Calculated properties

crystal; space group; case; method; surface formation energy [J m⁻²]
(103) CrMn₂AlB₄ surface; #47; -; r2SCAN meta-GGA; 1.9
(111) Pt₂PdSn surface; #123; Pt₂PdSn-terminated, with Pt₂PdSn beneath; r2SCAN meta-GGA; 1.4